- Al7InN8 in Cm, n-type carriers: HSE06 + SOC peak τ-scaled power factor σS²/τ at 300 K 2.2 ×10¹⁰ W/(m K² s), peak τ-scaled power factor σS²/τ at 600 K 6.1 ×10¹⁰ W/(m K² s), peak τ-scaled power factor σS²/τ at 900 K 11 ×10¹⁰ W/(m K² s)
- MoO(PO4) in Cc: r2SCAN+U hydrostatic pressure coefficient of the energy gap -18.7 meV/GPa, computed band gap volume deformation potential 0.96 eV, d ln μ/d ln V of the magnetic moment μ 0.05, modulus of hydrostatic compression 51.2 GPa